Task: estimate the r²SCAN result for Ag2CuSnSe4 (space group I-4).
Answer: cell volume (Z = 2) 407.3 Å³